Dy$_2$MgTiO$_6$ [P2$_1$/c] by r2SCAN+rVV10 (remark: 4f moments left out) -> net moment 0.00 μB/formula unit